Simulation summary

When Na3Mg3Hf7TaN14 [R3] is calculated with GGA-PBEsol, the unit-cell volume (hexagonal axes, Z = 3) is 953.4 Å³ and the volume per atom is 11.35 Å³. When InSc2B2N5 [Immm, #71] is calculated with r²SCAN, the conventional cell volume is 200.8 Å³, the number of formula units Z is 2 and the volume per atom is 10.04 Å³.